DFT results

compound, symmetry, case, theory, remark, result
FeSb₂F₁₂, "P1̄, triclinic", -, r²SCAN+U+rVV10, -, bulk over shear modulus 1.80; longitudinal sound speed 3.23 km/s; transverse sound speed 1.83 km/s; mean sound speed 2.03 km/s; Debye temperature 257 K; minimum lattice thermal conductivity 0.69 W/(m K)
ZnGaON, "Pca2₁, orthorhombic", at 300 K, r²SCAN, -, cubic forces at classical thermal displacements percent of harmonic 17; four phonon percent of heat carrying phonons scattering 6; tunnelling percent of conductivity 1
BaTe₃O₈, "C2/c, monoclinic", -, r²SCAN, -, bulk over shear modulus 1.46; longitudinal sound speed 3.64 km/s; transverse sound speed 2.18 km/s; mean sound speed 2.41 km/s; Debye temperature 286 K; minimum lattice thermal conductivity 0.70 W/(m K)
CoIr, "P2/m, monoclinic", -, r²SCAN, -, states at the Fermi level 1.02 per eV per atom
monoclinic ZrO₂, "P2₁/c, monoclinic", iron interstitial, r²SCAN with HSE06 band edges, further charges may be stable, transition level below conduction band (+4/+3) 4.56 eV; transition level above valence band (+3/+2) 2.17 eV; transition level below conduction band (+3/+2) 3.04 eV; transition level above valence band (+2/+1) 3.29 eV; transition level below conduction band (+2/+1) 1.91 eV
KLiPuCl5, C2/c, -, r²SCAN+U, -, other spins edge below the valence band top 1.76 eV; other spins edge above the conduction band bottom 1.67 eV
Y4RhAl12, Im-3m, -, r²SCAN, -, shear modulus 70.1 GPa; Young's modulus 167 GPa; Poisson ratio 0.19; density 4.08 g/cm³; hydrostatic bulk modulus 90.3 GPa; universal anisotropy index 0.01
Ti₅In₃, "Cmmm, orthorhombic", "gallium substituting for indium (next to 4 In and 8 Ti), 1 in 12", GGA-PBEsol, -, substitution energy -0.4 eV